* Rh6CuAl5 (Cmmm): DFT (r2SCAN) N(E_F) 0.24 per eV per atom
* C₅H₅AgClN₃O₃ (P2₁2₁2, no. 18), O-site vacancy, Wyckoff position 4c at (0.12, 0.91, 0.34), chemical potentials set by the host's decomposition phases: r²SCAN+rVV10 with HSE06 band edges (remark: further charges may be stable; Its formation energy is below zero at every Fermi level, so either the crystal takes up this defect in bulk, or a competing phase that would limit it isn't listed) ΔE_f(q = +1) with the Fermi energy at the VBM -0.58 eV, ΔE_f(q = 0) with the Fermi energy at the VBM -0.80 eV
* Cs2PbCl6 (Fm-3m): r²SCAN and r²SCAN+rVV10 highest polar LO phonon frequency 280 cm⁻¹
* rock salt ScP (Fm3̄m, no. 225): r²SCAN+rVV10 density 3.38 g/cm^3, ΔE vs. competing phases -273 meV atom⁻¹, energy of cohesion 5.59 eV/atom, N(E_F) 0.10 per eV per atom [observed: density 3.28 g/cm³ (X-ray), cohesive energy 1062 kJ/mol (heats of formation)]
* trirutile-type MgBi₂O₆, (100) face, terminated by 3 O, with Bi₂Mg beneath, from the bulk band edges: DFT (r2SCAN) E_vac − E_VBM 8.1 eV
* Au₆TeSe₆ (R3̄m, no. 166): SevenNet-l3i5 (machine-learned potential) lowest Γ-point phonon frequency excluding acoustic modes (imaginary reported as negative) -43.27 cm⁻¹
* Ni₂Th₂Te (C2/m, no. 12): DFT (r2SCAN) N(E_F) 0.33 per eV per atom
* NdPdTl (P-62m): DFT (r2SCAN) shear modulus μ 27.4 GPa, Young's modulus (Y) 74.3 GPa, Poisson ratio (ν) 0.36, density 10.7 g/cm^3, bulk modulus of elasticity 85.3 GPa, elastic anisotropy (universal index) 0.44
* Ag₂Zr₂HfN₂ (R3̄m, no. 166): DFT (r2SCAN) magnetic moment 0.0 Bohr magnetons per atom
* FeY₇I₁₂ (R3̄, no. 148): r²SCAN+rVV10 convex hull distance ΔE_hull 0.0 meV atom⁻¹, energy of cohesion 4.00 eV/atom, density 5.02 g/cm^3, spin-orbit-corrected formation energy per atom -1.347 eV/atom
* CsMoAs₂O₈ (P1̄, no. 2): r²SCAN+U shifted to the HSE06 gap refractive index n at 589 nm for polarisation normal to (100) 1.72, refractive index (589 nm, 41° from c) 1.96, 589 nm refractive index along an indicatrix axis inclined at 41° to b 2.04
* Ir₆RhCo (P4/mmm, no. 123): DFT (r2SCAN) average Co Bader charge 0.62 e, average Rh Bader charge 0.19 e, average Ir Bader charge -0.13 e
* V₂Mg₂O₇ (C2/m, no. 12), substitutional F impurity at the O site (4-fold site), 1 out of 21: MS1 theoretical HOMO-LUMO gap 1.084 eV
* ilmenite-type TiCdO₃: DFT (r2SCAN) dν/dP of the highest-wavenumber mode 4.2 cm-1/GPa, −∂ln ν/∂ln V for the topmost phonon mode 1.01, minimum Grüneisen coefficient of vibrational modes with wavenumbers of at least 50 cm-1 0.91, bulk modulus 167 GPa [observed: TiCdO3 (perovskite, Pnma): bulk modulus 212 GPa (isotropic aggregate)]
* K3Rh2O6 (R-3): DFT (r2SCAN) free-carrier plasma frequency 0.92 eV, square root of the mean-square Fermi velocity 2.33 ×10⁵ m/s, λ × ρ_0 149 ×10⁻¹⁶ Ω m², ω_p,min 0.10 eV, largest principal value of ω_p 1.59 eV, product of bulk resistivity and mean free path (ρ_0λ) along the optimal axis 50.5 ×10⁻¹⁶ Ω m²
* ZnYPS (R3̄m, no. 166): hybrid DFT (HSE06) theoretical band gap of the monolayer 1.88 eV
* NbK₂Br₂Cl₄ (C2/m, no. 12): r²SCAN+rVV10 magnitude of C_Q(Nb) 89.5 MHz, highest-frequency Nb NQR line 14.6 MHz, principal component of the electric field gradient at the bromine site 16.3 ×10²¹ V/m², bromine electric field gradient (EFG) asymmetry parameter 0.45, magnitude of C_Q(Br) 122 MHz, highest-frequency Br NQR line 62.8 MHz
* Pt₂AgSe₄ (P2/m, no. 10): r²SCAN shifted to the HSE06 gap theoretical absorption onset energy minus bandgap 0.47 eV, optical absorption edge at 10 μm⁻¹ (direct transitions only) 1.54 eV, linear absorption coefficient (direct transitions, 589 nm) 44 per μm, ideal solar cell efficiency for a 0.5 μm thick absorber with direct absorption only 15.0 %
* brezinaite (Cr3S4) (C2/m): DFT (r2SCAN) magnetic moment 0.0 Bohr magnetons per atom
* PaLaSr₂P₄ (P2/m, no. 10): r²SCAN+rVV10 electron band mass 0.44 m0
* Pm-3m CsCl(110) on Pnma SrSnO3(001): r²SCAN+rVV10 with HSE06 band edges valence band offset of CsCl with respect to SrSnO₃ -0.789 eV, conduction band offset of CsCl with respect to SrSnO₃ 2.23 eV
* AcS₂ (C2/m, no. 12): derived from DFT (r²SCAN) starting DFT (r2SCAN) gap for G0W0 0.94 eV
* Tl2O3 (Ia-3): DFT (r2SCAN) free-carrier plasma frequency 0.69 eV, square root of the mean-square Fermi velocity 2.42 ×10⁵ m/s, λ × ρ_0 468 ×10⁻¹⁶ Ω m²
* PbBaTl₂Cl₆ (P2₁/c, no. 14): r²SCAN+rVV10 enthalpy of formation -1.8 eV/atom